AgScTe₂ (R3m), temperature: 300 / Boltzmann equation in PET-MAD, on a structure that the potential relaxed and DFT didn't / relative coherence contribution to the lattice thermal conductivity at room temperature (BTE, machine-learned potential): 5.01 % / relative weight of the four-phonon channel in the scattering of phonons that carry heat, from MLIP-based Boltzmann transport at room temperature: 15.1 % / Λ_50 at room temperature (phonon BTE, MLIP): 40.9 nm / 300 K lattice thermal conductivity (LTC) along a from the Peierls–Boltzmann equation using a machine-learned potential: 2.02 W/(m K) / lattice thermal conductivity along the b axis at room temperature from the Boltzmann transport equation with a machine-learning potential: 2.02 W/(m K) / MLIP-based BTE lattice thermal conductivity along c at room temperature: 1.20 W/(m K)
CaPo (Fm3̄m), temperature: 300 / Boltzmann equation in PET-MAD, on a structure that the potential relaxed and DFT didn't / relative coherence contribution to the lattice thermal conductivity at room temperature (BTE, machine-learned potential): 1.00 % / relative weight of the four-phonon channel in the scattering of phonons that carry heat, from MLIP-based Boltzmann transport at room temperature: 13.0 % / Λ_50 at room temperature (phonon BTE, MLIP): 56.8 nm / 300 K lattice thermal conductivity (LTC) along a from the Peierls–Boltzmann equation using a machine-learned potential: 6.16 W/(m K) / lattice thermal conductivity along the b axis at room temperature from the Boltzmann transport equation with a machine-learning potential: 6.16 W/(m K) / MLIP-based BTE lattice thermal conductivity along c at room temperature: 6.16 W/(m K)